DFT results

tetragonal Hf3Fe2Co [P4/mmm] by DFT (r2SCAN) → maximum integrated spin magnetization within an atomic sphere 1.33 μ_B
tetragonal Co2GaAl [P4/mmm] by DFT (r2SCAN) → maximum integrated spin magnetization within an atomic sphere 0.64 μ_B
HfZrMnCo [F-43m] by DFT (r2SCAN) → maximum integrated spin magnetization within an atomic sphere 1.26 μ_B
orthorhombic Cs2MnSiS4 [Fddd] by r2SCAN+rVV10 → maximum integrated spin magnetization within an atomic sphere 4.10 μ_B
K4HgPu3O12 [P-1] by r2SCAN+U → maximum integrated spin magnetization within an atomic sphere 2.13 μ_B
MnZr4S8 [F-43m] by DFT (r2SCAN) → maximum integrated spin magnetization within an atomic sphere 4.15 μ_B
orthorhombic CaFe4As3 [Pnma] by DFT (r2SCAN) → maximum integrated spin magnetization within an atomic sphere 2.85 μ_B, mean spin-splitting energy over the uppermost 1 eV of the occupied bands 0.019 eV, average spin splitting within 1 eV above the conduction band minimum 0.019 eV, maximum spin polarisation of the current 27 %, E(best non-AM order) − E(best AM order) 5.4 meV per magnetic atom
monoclinic La3Co4Ni2 [C2/m] by DFT (r2SCAN) → maximum integrated spin magnetization within an atomic sphere 1.74 μ_B